{"formula": "monoclinic niobium diantimonide (NbSb2)", "sg": "C2/m, no. 12", "xc": "DFT (r2SCAN)", "4d-projected electron count per Nb site in the occupied bands": 4.5, "occupied Nb 4d band center relative to the Fermi level [eV]": -2.21, "5s-projected electron count per Sb site in the occupied bands": 1.6, "occupied Sb 5s band center relative to the Fermi level [eV]": -9.48, "5p-projected electron count per Sb site in the occupied bands": 3.3, "occupied Sb 5p band center relative to the Fermi level [eV]": -3.15}
{"formula": "C14H16AuS6", "sg": "P-1", "xc": "r²SCAN+rVV10", "5d-projected electron count per Au site in the occupied bands": 9.1, "occupied Au 5d band center relative to the Fermi level [eV]": -5.52, "2p-projected electron count per C site in the occupied bands": 3.2, "1s-projected electron count per H site in the occupied bands": 0.7, "occupied H 1s band center relative to the Fermi level [eV]": -5.84, "3p-projected electron count per S site in the occupied bands": 4.1}
{"formula": "C10H14Cl6Ga2S2", "sg": "C2/c", "xc": "r²SCAN+rVV10", "3p-projected electron count per S site in the occupied bands": 4.0, "3p-projected electron count per Cl site in the occupied bands": 5.4, "occupied Cl 3p band center relative to the valence band maximum [eV]": -1.90}
{"formula": "orthorhombic BO4ScSr", "sg": "Pnma, no. 62", "xc": "DFT (r2SCAN)", "3d-projected electron count per Sc site in the occupied bands": 1.1, "occupied Sc 3d band center relative to the valence band maximum [eV]": -2.45, "2p-projected electron count per B site in the occupied bands": 1.0, "occupied B 2p band center relative to the valence band maximum [eV]": -4.22, "2p-projected electron count per O site in the occupied bands": 5.0, "occupied O 2p band center relative to the valence band maximum [eV]": -2.31}